When Ba2ZrRuO6 (space group Fm-3m) is calculated with PBEsol, the total magnetic moment per formula unit is 2.0 Bohr magnetons.
We ran r²SCAN+rVV10 on Mn2SiSe4 (space group Cmmm) and found that its total spin moment is 0.00 μB/formula unit.
When CaScMoO4 (space group Imma) is calculated with r²SCAN+U, the total moment μ_tot is 0.00 μB per formula unit.
When MnRuGe2Si2 (space group Cmce) is calculated with PBE, the magnetic moment is 0.00 μB/formula unit.
When CaSnN2 (space group Pna2_1) is calculated with r²SCAN+rVV10, the total magnetic moment per formula unit is 0.00 μB.
When Tl2SnO2 (space group R-3m) is calculated with rev-vdW-DF2, the net moment is 0.00 μB/formula unit.
When Co2Rh4Be3Al2 (space group R-3m) is calculated with r2SCAN, the total magnetic moment per formula unit is 0.00 Bohr magnetons.
We ran r2SCAN on VS (space group Fm-3m) (remark: not the ground state) and found that its magnetic moment is 3.00 μB/formula unit.
We ran r²SCAN+rVV10 on Th2AsON (space group P3m1) and found that its total magnetic moment is 0.00 μB per formula unit.
We ran r²SCAN0 on TiBe12 (space group I4/mmm) and found that its total spin moment is 0.00 μB per formula unit.
When Mg3TlNiO6 (space group R-3c) is calculated with r2SCAN (remark: another spin order may be lower), the magnetic moment per formula unit is 1.0 μB.
We ran HSE06 on LuScF6 (space group Fm-3m) and found that its magnetic moment is 0.00 μB per formula unit.
When CaBe6 (space group Pm-3m) is calculated with PBE, the net moment per formula unit is 0.00 μB.
We ran r2SCAN on BaYAlTiO6 (space group Cm) and found that its magnetic moment is 0.00 μB per formula unit.
When Pr3Cu2Al3 (space group Cmcm) is calculated with r2SCAN (remark: 4f moments left out), the total magnetic moment per formula unit is 0.00 Bohr magnetons.
When Fe4B3 (space group Immm) is calculated with r2SCAN, the total spin moment is 6.99 μB/formula unit.
We ran LDA on Ir2NiO6 (space group P4_2/mnm) and found that its net moment is 1.14 μB/formula unit.
When MnCoSi (space group Pnma) is calculated with PBEsol, the magnetic moment is 3.30 μB per formula unit.
When Zr5Al3C (space group P6_3/mcm) is calculated with PBEsol, the magnetic moment per formula unit is 0.00 μB.
We ran r²SCAN+rVV10 on chalcopyrite-ordered InGaAs2 and found that its magnetic moment per formula unit is 0.00 μB.
When KTi2VO6 (space group P-1) is calculated with r²SCAN+rVV10, the total magnetic moment is 0.00 μB per formula unit.
When Sm3Ir4Si4 (space group Immm) is calculated with r2SCAN (remark: 4f moments left out), the magnetic moment is 0.00 μB per formula unit.
When VTeS (space group C2/m) is calculated with r²SCAN+rVV10, the total spin moment is 0.00 μB/formula unit.
When Li4NbO5 (space group P1) is calculated with r2SCAN, the magnetic moment is 0.00 μB per formula unit.